First-principles data

* Fm-3m LiF(100) on Fm-3m SrF2(111), fit 2: r²SCAN+rVV10 work of separation 0.340 J/m², shortest distance across 1.92 Å, interface dipole -0.0974 eV
* film of orthorhombic ZrGe(110) on rhombohedral Ni3S2(01-12): r²SCAN+rVV10 work of separation 2.71 J/m², shortest distance across 2.26 Å, contact potential -0.949 eV
* film of cubic YNi2(111) on tetragonal SrGa4(112): r²SCAN+rVV10 work of separation 2.46 J/m², shortest distance across 2.35 Å, contact potential -0.18 eV
* Ru(0001)/SrF2(111) interface: r²SCAN+rVV10 (remark: this method failed a lab check: a work of adhesion's change between two substrates) work of separation 0.58 J/m², work of adhesion (at most twice the metal's surface energy) 0.58 J/m², contact angle 145 degrees
* film of tetragonal PdSe(100) on cubic BAs(111)B: r²SCAN+rVV10 work of separation 1.79 J/m², shortest distance across 1.99 Å, interface dipole 0.25 eV
* film of orthorhombic Ca3AsN(100) on cubic KI(110): r²SCAN+rVV10 work of separation 0.62 J/m², shortest distance across 3.31 Å, interface dipole 0.48 eV
* film of monoclinic InTaO4(010) on orthorhombic Ba2ZnSb2(010): r²SCAN+rVV10 work of separation 1.42 J/m², shortest distance across 2.63 Å, interface dipole 1.71 eV
* film of cubic CdS(111)A on monoclinic Bi2Se3O10(100): r²SCAN+rVV10 work of separation 0.742 J/m², shortest distance across 2.28 Å, interface dipole -1.21 eV
* film of cubic InSb(100) on tetragonal Ba2ZnN2(001): r²SCAN+rVV10 work of separation 0.88 J/m², shortest distance across 2.11 Å, interface dipole 3.08 eV
* film of hexagonal Y5Si3(10-10) on orthorhombic Ca2SnO4(010): r²SCAN+rVV10 (remark: this method failed a lab check: work of separation) work of separation 3.80 J/m²
* film of cubic LaPd3(110) on cubic NbRuSb(110): r²SCAN+rVV10 (remark: this method failed a lab check: work of separation) work of separation 3.09 J/m²
* film of orthorhombic Mo2C(010) on tetragonal Cu2ZnGeSe4(101): r²SCAN+rVV10 (remark: this method failed a lab check: work of separation) work of separation 2.60 J/m²